PBEsol run on monoclinic SrZn2N2 (strontium zinc nitride) (P2/m, no. 10) finished: unit cell volume = 72.51 Å³, number of atoms in the cell = 5
SevenNet-0 (machine-learned potential) run on HfTi3O8 (C222) finished: unit cell volume = 297.1 Å³, number of formula units Z = 2, volume per atom = 12.38 Å³
r²SCAN run on monoclinic Sr2La6Cu3IrO16 (C2/m, no. 12) finished: cell volume = 769.4 Å³, number of formula units Z = 2
r²SCAN run on orthorhombic YNiGe2 (yttrium nickel germanide) (Cmcm, no. 63) finished: cell volume V = 281.8 Å³, number of atoms in the cell = 16